Task: estimate the r²SCAN+rVV10 result for P63/mmc Tc(10-10) on Fm-3m CsH(100) (remark: this method failed a lab check: work of separation).
Answer: W_sep 1.43 J m-2

Q: What does r²SCAN+rVV10 give for Fm-3m TaC(100) on top of Fm-3m Ar(111) (remark: this method failed a lab check: work of separation)?
A: The W_sep is 0.22 J m-2.

Q: What does r²SCAN+rVV10 give for P63/mmc MoSe2(0001) on top of I41/a BaAu2O4(110)?
A: The W_sep is 0.245 J m-2, the closest atomic contact across the interface is 2.46 angstrom and the interfacial dipole shift is -1.51 eV.

Q: What does r²SCAN+rVV10 give for R-3 BaSnF6(10-10) on C2/c GdNbO4(010)?
A: The W_sep is 0.697 J m-2, the closest atomic contact across the interface is 2.09 angstrom and the interfacial dipole shift is -0.0111 eV.

Task: estimate the r²SCAN+rVV10 result for P43212 Cu2S(102) on R3m Sb2TeSe2(0001).
Answer: W_sep 0.47 J m-2 and closest atomic contact across the interface 2.66 angstrom

Q: What does r²SCAN+rVV10 give for I-42d ZnSnSb2(100) on top of P21/c TaON(11-1)?
A: The W_sep is 0.324 J m-2, the closest atomic contact across the interface is 2.09 angstrom and the interfacial dipole shift is 0.0356 eV.

Q: What does r²SCAN+rVV10 give for Fm-3m Au(111) on top of P21/m ZrSe3(001) (remark: this method failed a lab check: work of separation)?
A: The W_sep is 0.734 J m-2.

Task: estimate the r²SCAN+rVV10 result for Fm-3m LiI(110) on top of I-42d CuAlSe2(101).
Answer: W_sep 0.500 J m-2, closest atomic contact across the interface 2.47 angstrom and interfacial dipole shift -1.13 eV

Task: estimate the r²SCAN+rVV10 result for Fd-3m LaRu2(100) on top of P63/mmc NiSb(10-10).
Answer: W_sep 2.51 J m-2, closest atomic contact across the interface 2.55 angstrom and work function difference (LaRu2 minus NiSb) -1.01 eV

Q: What does r²SCAN+rVV10 give for P-3m1 Ag2F(10-10) on top of P63/mmc Hf2S(0001)?
A: The W_sep is 4.09 J m-2, the closest atomic contact across the interface is 2.11 angstrom and the work function difference (Ag2F minus Hf2S) is 0.506 eV.

Task: estimate the r²SCAN+rVV10 result for Ni(001)/Sr2TiO4(001) (remark: this method failed a lab check: a work of adhesion's change between two substrates).
Answer: W_sep 1.23 J m-2, work of adhesion (capped at twice the metal surface energy) 1.23 J m-2 and contact angle θ 125 deg

Task: estimate the r²SCAN+rVV10 result for Bi(0001)/MoB2(10−14).
Answer: W_sep 1.13 J m-2, work of adhesion (capped at twice the metal surface energy) 0.62 J m-2, contact angle θ 0 deg and interfacial separation 2.31 angstrom

Q: What does r²SCAN+rVV10 give for I4/mmm In(101) on Pnma PtSi(011)?
A: The W_sep is 1.57 J m-2, the closest atomic contact across the interface is 2.64 angstrom and the work function difference (In minus PtSi) is -1.05 eV.

Task: estimate the r²SCAN+rVV10 result for P63mc ZnO(10-10) on Pmc21 AlInN2(010) [wurtzite (10-10)].
Answer: W_sep 3.03 J m-2, closest atomic contact across the interface 1.98 angstrom and interfacial dipole shift 0.32 eV

Task: estimate the r²SCAN+rVV10 result for P4/nmm NdSF(001) on I-42d CuInSe2(110).
Answer: W_sep 0.701 J m-2, closest atomic contact across the interface 2.27 angstrom and interfacial dipole shift -0.248 eV

Task: estimate the r²SCAN+rVV10 result for I4/mmm Pt2Si(112) on Pbam Ca2SnO4(101) (remark: this method failed a lab check: work of separation).
Answer: W_sep 1.38 J m-2

Task: estimate the r²SCAN+rVV10 result for F-43m ZnSe(111)B on I222 Ag2BaSnSe4(010), fit 2.
Answer: W_sep 0.416 J m-2, closest atomic contact across the interface 2.37 angstrom and interfacial dipole shift 0.887 eV

Task: estimate the r²SCAN+rVV10 result for bilayer MnCl2.
Answer: work of separation W_sep 0.19 J m-2, shear stiffness per unit area 10.6 GPa/nm and vdW gap between facing atomic planes 3.059 angstrom

Task: estimate the r²SCAN+rVV10 result for P-31c Ti6O(0001) on top of F-43m CdSe(111)A (remark: this method failed a lab check: work of separation).
Answer: W_sep 2.45 J m-2

Task: estimate the r²SCAN+rVV10 result for P-31m Ta2N(10-10) on top of F-43m SiC(110) (remark: this method failed a lab check: work of separation).
Answer: W_sep 3.64 J m-2

Task: estimate the r²SCAN+rVV10 result for C2/m Ga2O3(100) on top of R-3m CuRhO2(01-12).
Answer: W_sep 2.18 J m-2, closest atomic contact across the interface 1.95 angstrom and interfacial dipole shift -0.0424 eV

Task: estimate the r²SCAN+rVV10 result for Fm-3m HfB12(110) on top of Pnnm RuSb2(110) (remark: this method failed a lab check: work of separation).
Answer: W_sep 1.69 J m-2

Q: What does r²SCAN+rVV10 give for P4/mmm FePd(101) on top of P4/mmm FePt(101)?
A: The W_sep is 4.16 J m-2, the closest atomic contact across the interface is 2.62 angstrom and the work function difference (FePd minus FePt) is -0.111 eV.

Q: What does r²SCAN+rVV10 give for F-43m InP(110) on Fd-3m Ge(110)?
A: The W_sep is 2.09 J m-2, the minimum atom–atom separation across the interface is 2.35 angstrom and the potential step due to the interface dipole is -0.14 eV.

Task: estimate the r²SCAN+rVV10 result for Fddd TiSi2(010) on top of P6/mmm SrAg5(0001).
Answer: W_sep 2.00 J m-2, closest atomic contact across the interface 2.47 angstrom and work function difference (TiSi2 minus SrAg5) 0.45 eV

Task: estimate the r²SCAN+rVV10 result for Im-3m V(111) on top of P-3m1 MgI2(0001) (remark: this method failed a lab check: work of separation).
Answer: W_sep 0.612 J m-2

Q: What does r²SCAN+rVV10 give for Pbcn BiVO4(010) on top of Pmc21 AlInN2(010) [wurtzite (10-10)]?
A: The W_sep is 1.15 J m-2, the closest atomic contact across the interface is 2.16 angstrom and the interfacial dipole shift is 0.59 eV.

Task: estimate the r²SCAN+rVV10 result for P-3m1 CaMg2Bi2(0001) on top of Pnma MoO3(100).
Answer: W_sep 1.16 J m-2 and closest atomic contact across the interface 1.95 angstrom

Task: estimate the r²SCAN+rVV10 result for P6/mmm ThIr5(10-10) on top of Pm-3m NiAl(110).
Answer: W_sep 3.44 J m-2, closest atomic contact across the interface 2.34 angstrom and work function difference (ThIr5 minus NiAl) 0.710 eV

Q: What does r²SCAN+rVV10 give for Sc(0001) on CaMoO4(112) (scheelite structure) (remark: the interface didn't stay intact; this method failed its lab check)?
A: The W_sep is 3.70 J m-2, the work of adhesion (capped at twice the metal surface energy) is 3.00 J m-2 and the contact angle θ is 0 deg.

Task: estimate the r²SCAN+rVV10 result for Pm-3m RuAl(110) on top of Cmcm ScGe(010).
Answer: W_sep 2.98 J m-2, closest atomic contact across the interface 2.48 angstrom and work function difference (RuAl minus ScGe) 1.94 eV

Q: What does r²SCAN+rVV10 give for C2/m TaSb2(20-1) on Fm-3m Yb(100)?
A: The W_sep is 2.18 J m-2 and the closest atomic contact across the interface is 3.06 angstrom.